First-principles data

PBEsol with the coupling to phonons predicts that PbIn (space group I4_1/amd, #141) has a Sommerfeld constant γ of 5.00 mJ/(mol K²).

HSE06 gives AlCaTeBr3 (space group P3m1, #156) a calculated minimum direct energy gap of 3.81 eV.

r²SCAN predicts that MgNiGe (space group Cmcm) has a crystallographic density Dx of 5.94 g cm⁻³, an energy relative to competing phases of 80 meV atom⁻¹, an atomisation energy per atom of 3.70 eV per atom and a D(EF) of 0.29 per eV per atom.

GGA-PBE gives Nb2Ti (space group P4/mmm, #123) a mean atomic volume of 18 Å3/atom.